1. LiMgPtAl (space group F-43m, #216): r²SCAN cell volume (16 atoms) 238.1 Å³, volume per atom 14.88 Å³
2. AlP (space group Cmc21): r²SCAN unit cell volume 163.9 Å³, number of atoms in the cell 8